Calculated properties

At the DFT-HSE06 level, the Be 1s core level of B3 beryllium telluride shows a core-level binding energy referenced to the VBM of 112.16 eV.
At the r2SCAN+U level, the Sr 3d5/2 core level of SrNiO3 in P63mc shows a core-level binding energy referenced to the VBM of 131.90 eV.
According to DFT-r2SCAN, the Si 2p core level of chalcopyrite cadmium silicon phosphide (reference: silicon, in space group 227) has a core-level binding energy referenced to the VBM of 99.80 eV, a core-level shift of 1.01 eV, an initial-state component of the XPS chemical shift of 0.84 eV and a relaxation contribution to the binding energy shift of 0.17 eV.
According to DFT-r2SCAN, the Mg 2p core level of MgZnSi₂P₄ in #82 (reference: magnesium, in space group 194) has a core-level binding energy referenced to the VBM of 48.81 eV, a core-level shift of -0.69 eV, an initial-state component of the XPS chemical shift of -1.59 eV and a relaxation contribution to the binding energy shift of 0.89 eV.
According to DFT-r2SCAN, the Ga 2p core level of ordered Ga₀.₂₅Al₁.₇₅O₃ in #148 (reference: gallium, in space group 64) has a core-level binding energy referenced to the VBM of 1115.25 eV, a core-level shift of -1.15 eV, an initial-state component of the XPS chemical shift of -3.58 eV and a relaxation contribution to the binding energy shift of 2.43 eV.
According to DFT-HSE06, the O 1s core level of tetracalcium trialuminate in #217 has a core-level binding energy referenced to the VBM of 526.62 eV.
According to DFT-r2SCAN, the Zr 3d core level of ordered Hf₀.₂₅Zr₀.₇₅O₂ in #121 (reference: zirconium, in space group 194) has a core-level binding energy referenced to the VBM of 179.49 eV, a core-level shift of 0.69 eV, an initial-state component of the XPS chemical shift of -1.38 eV and a relaxation contribution to the binding energy shift of 2.06 eV.
According to DFT-HSE06, the N 1s core level of BaSi7N10 in Pc has a core-level binding energy referenced to the VBM of 394.90 eV.
At the DFT-HSE06 level, the Ge 3d5/2 core level of stannite Cu₂HgGeS₄ in #121 shows a core-level binding energy referenced to the VBM of 29.96 eV.
At the DFT-r2SCAN level, the O 1s core level of dmitryivanovite (monocalcium aluminate) (reference: IrO2, in space group 136) shows a core-level binding energy referenced to the VBM of 528.30 eV, a core-level shift of -1.70 eV, an initial-state component of the XPS chemical shift of -4.37 eV and a relaxation contribution to the binding energy shift of 2.67 eV.
At the DFT-r2SCAN level, the V 2p core level of yttrium orthovanadate in #141 (reference: vanadium, in space group 229) shows a core-level binding energy referenced to the VBM of 514.30 eV, a core-level shift of 2.20 eV, an initial-state component of the XPS chemical shift of 0.02 eV and a relaxation contribution to the binding energy shift of 2.18 eV.
According to DFT-r2SCAN, the Sc 2p core level of ScPS4 in P-1 (reference: scandium, in space group 194) has a core-level binding energy referenced to the VBM of 399.44 eV, a core-level shift of 1.14 eV, an initial-state component of the XPS chemical shift of -0.11 eV and a relaxation contribution to the binding energy shift of 1.25 eV.
At the DFT-r2SCAN level, the Ge 3d core level of ordered Ge₀.₂₅Si₀.₇₅ in #115 (reference: germanium, in space group 227) shows a core-level binding energy referenced to the VBM of 28.94 eV, a core-level shift of -0.42 eV, an initial-state component of the XPS chemical shift of -0.58 eV and a relaxation contribution to the binding energy shift of 0.15 eV.
At the DFT-HSE06 level, the Be 1s core level of wurtzite-derived beryllium silicon nitride shows a core-level binding energy referenced to the VBM of 109.81 eV.
At the DFT-r2SCAN level, the O 1s core level of Sr2Ti3O8 in C2/m (reference: IrO2, in space group 136) shows a core-level binding energy referenced to the VBM of 527.55 eV, a core-level shift of -2.45 eV, an initial-state component of the XPS chemical shift of -3.74 eV and a relaxation contribution to the binding energy shift of 1.29 eV.
At the DFT-HSE06 level, the Te 3d5/2 core level of stannite Cu₂CdGeTe₄ shows a core-level binding energy referenced to the VBM of 569.61 eV.